DFT results

| Compound | Space group | Case | Theory | Remark | Result |
|---|---|---|---|---|---|
| SrHgSn | P63mc | +2% [0001] uniaxial strain | PBEsol | - | lowest zone-centre optic mode frequency (negative when imaginary) 48.54 cm⁻¹ |
| C14H6AgN7O3 | Cm | holes | HSE06+SOC | - | S at carrier concentration 1e+18 cm⁻³ and T = 300 K 687 μV K⁻¹; S at carrier concentration 1e+19 cm⁻³ and T = 300 K 489 μV K⁻¹; S at carrier concentration 1e+20 cm⁻³ and T = 300 K 288 μV K⁻¹; S at carrier concentration 1e+21 cm⁻³ and T = 300 K 71 μV K⁻¹ |
| La6ZnIn5 (100) surface | Cmmm | slab thickness = 8.2 Å | r2SCAN | doubtful: it includes the strain energy of another functional's geometry | surface energy 0.86 J/m² |
| Ba2Ag3Zn4In | P-4m2 | - | r2SCAN | - | shear modulus G 10.5 GPa; Young's modulus 29.4 GPa; lateral contraction ratio ν 0.40; density 6.79 g/cm^3; incompressibility K 48.9 GPa; A^U 2.4 |
| ordered In0.8Ga0.2As | Imm2 | - | PBEsol | - | lowest zone-centre optic mode frequency (negative when imaginary) 44.47 cm⁻¹; directionally averaged lattice thermal conductivity κ_L at 300 K 13.42 W/mK; κ_l,avg (300 K, no isotope scattering) 13.45 W/mK |
| La2Cu3InSn4 | P-4m2 | - | r2SCAN | - | orbital-resolved DOS at E_F for La 5d (eV⁻¹ per La atom) 0.22; orbital-resolved DOS at E_F for La 4f (eV⁻¹ per La atom) 0.076; orbital-resolved DOS at E_F for Cu 3d (eV⁻¹ per Cu atom) 0.045; orbital-resolved DOS at E_F for In 5s (eV⁻¹ per In atom) 0.031; orbital-resolved DOS at E_F for In 5p (eV⁻¹ per In atom) 0.039; orbital-resolved DOS at E_F for Sn 5s (eV⁻¹ per Sn atom) 0.018 |
| Pb2O3 (dilead trioxide) | P21/c | based on the r2SCAN crystal structure | an optimally tuned hybrid with spin-orbit coupling | - | computed band gap E_g 2.08 eV |
| La5Pd2In | I4/mcm | - | r2SCAN | - | V_zz(Pd) -5.22 ×10²¹ V/m²; unsigned quadrupole coupling constant (QCC) of Pd 83.3 MHz; maximum palladium nuclear quadrupole resonance (NQR) frequency 25.0 MHz; V_zz(In) -2.61 ×10²¹ V/m²; In quadrupolar asymmetry parameter η_Q 0.00 |